Computed values

Calculations on hexagonal NiGa2Al6 (space group P-62m, #189) with r²SCAN yield a L* value of 87, an a* (CIELAB colour) of 3, a b* of -2 and a chroma in the CIE L*a*b* colour space of 4.
With r²SCAN, we obtain for Ti3Co2In (space group P4/mmm) a L* value of 76, an a* (CIELAB colour) of -1, a b* of -2 and a chroma in the CIE L*a*b* colour space of 3.
With r²SCAN, we obtain for orthorhombic Y2VRu3 (space group Cmmm, #65) a L* value of 82, an a* (CIELAB colour) of 0.00, a b* of 4 and a chroma in the CIE L*a*b* colour space of 4.
Calculations on orthorhombic MgRhPt3 (space group Cmcm, #63) with r²SCAN yield a L* value of 85, an a* (CIELAB colour) of 1, a b* of 1 and a chroma in the CIE L*a*b* colour space of 2.
Calculations on tetragonal NiRh4Pt4 (space group I4/mmm, #139) with r²SCAN yield a L* value of 90, an a* (CIELAB colour) of 0.00, a b* of 3 and a chroma in the CIE L*a*b* colour space of 3.
Calculations on orthorhombic PtZn2Al6 (space group Immm, #71) with r²SCAN yield a L* value of 75, an a* (CIELAB colour) of -2, a b* of -15 and a chroma in the CIE L*a*b* colour space of 15.
With r²SCAN, we obtain for tetragonal MgSn4 (space group I4/mmm, #139) a L* value of 84, an a* (CIELAB colour) of -6, a b* of 3 and a chroma in the CIE L*a*b* colour space of 7.
With r²SCAN, we obtain for orthorhombic La3Ga3Al2 (space group Cmcm, #63) a L* value of 76, an a* (CIELAB colour) of 0.00, a b* of 1 and a chroma in the CIE L*a*b* colour space of 1.
With r²SCAN+rVV10, we obtain for trigonal Cm2SiI2 (space group P-3m1, #164) a L* value of 56, an a* (CIELAB colour) of -6, a b* of 4 and a chroma in the CIE L*a*b* colour space of 7.
With r²SCAN, we obtain for Sr3Al2Ge3 (space group Cmcm) a L* value of 74, an a* (CIELAB colour) of -2, a b* of -4 and a chroma in the CIE L*a*b* colour space of 4.
Calculations on YRhSn3 (space group I4mm) with r²SCAN yield a L* value of 81, an a* (CIELAB colour) of 0.00, a b* of 2 and a chroma in the CIE L*a*b* colour space of 2.
With r²SCAN, we obtain for orthorhombic La6Au5Ge (space group Immm, #71) a L* value of 79, an a* (CIELAB colour) of 2, a b* of 9 and a chroma in the CIE L*a*b* colour space of 9.
Calculations on hexagonal SrMnGe3 (space group P6_3/mmc, #194) with r²SCAN yield a L* value of 80, an a* (CIELAB colour) of -1, a b* of 2 and a chroma in the CIE L*a*b* colour space of 3.
Calculations on orthorhombic Hg3CdH4 (space group Immm, #71) with r²SCAN+rVV10 yield a L* value of 70, an a* (CIELAB colour) of -6, a b* of -2 and a chroma in the CIE L*a*b* colour space of 7.
With r²SCAN, we obtain for tetragonal ScHfAu4 (space group P4/mmm, #123) a L* value of 76, an a* (CIELAB colour) of -3, a b* of 0.00 and a chroma in the CIE L*a*b* colour space of 3.
With r²SCAN, we obtain for hexagonal Ca5Pt3 (space group P6_3/mcm, #193) a L* value of 80, an a* (CIELAB colour) of 0.00, a b* of 22 and a chroma in the CIE L*a*b* colour space of 22.
Calculations on orthorhombic W3Mo (space group Cmcm, #63) with r²SCAN yield a L* value of 79, an a* (CIELAB colour) of -1, a b* of 2 and a chroma in the CIE L*a*b* colour space of 2.
With r²SCAN, we obtain for monoclinic K6Au2HgO (space group C2/m, #12) a L* value of 52, an a* (CIELAB colour) of 4, a b* of -8 and a chroma in the CIE L*a*b* colour space of 9.
With r²SCAN, we obtain for triclinic Cu5Au4Al (space group P-1, #2) a L* value of 84, an a* (CIELAB colour) of 6, a b* of 13 and a chroma in the CIE L*a*b* colour space of 14.
Calculations on orthorhombic Nd3Ag4Sn4 (space group Immm, #71) with r²SCAN yield a L* value of 75, an a* (CIELAB colour) of 0.00, a b* of -3 and a chroma in the CIE L*a*b* colour space of 3.
Calculations on Y2CoCu (space group Amm2) with r²SCAN yield a L* value of 80, an a* (CIELAB colour) of -2, a b* of 3 and a chroma in the CIE L*a*b* colour space of 4.
With r²SCAN, we obtain for tetragonal Ta4Nb4Tc (space group I4/mmm, #139) a L* value of 78, an a* (CIELAB colour) of 1, a b* of -3 and a chroma in the CIE L*a*b* colour space of 3.
Calculations on orthorhombic Y3RhZn (space group Fmmm, #69) with r²SCAN yield a L* value of 78, an a* (CIELAB colour) of 2, a b* of 9 and a chroma in the CIE L*a*b* colour space of 9.
Calculations on La2Rh4PdGe3 (space group P-4m2) with r²SCAN yield a L* value of 78, an a* (CIELAB colour) of 1, a b* of 6 and a chroma in the CIE L*a*b* colour space of 7.